At the HSE06 level, Zn₃GaAlS₆ (R3m) shows a conventional cell volume (hexagonal axes, 33 atoms) of 645.7 Å³.

At the PET-OMat-S (machine-learned potential) level, IrPtSi₂ (Pmm2) shows a conventional cell volume of 57.64 Å³ and a number of atoms in the cell of 4.

According to r²SCAN, HfCoGa5 (P4/mmm) has a conventional cell volume of 109.7 Å³, a number of atoms in the cell of 7 and a volume per atom of 15.67 Å³.

At the r²SCAN level, In₂MoO₃ (P1) shows a conventional cell volume (Z = 9) of 827.3 Å³ and a volume per atom of 15.32 Å³.

At the r²SCAN level, DyPd2In (Fm-3m) shows a conventional cell volume of 306.2 Å³ and a number of atoms in the cell of 16.

At the r²SCAN level, Sr6(O2)7 (P21/m) shows a conventional cell volume (Z = 2) of 556.8 Å³.

At the r²SCAN level, PbCdSSe (P3m1) shows a conventional cell volume of 113.8 Å³ and a number of formula units Z of 1.

At the HSEsol level, CdAl₂S₄ (I-42m) shows a conventional cell volume (Z = 2) of 306.2 Å³.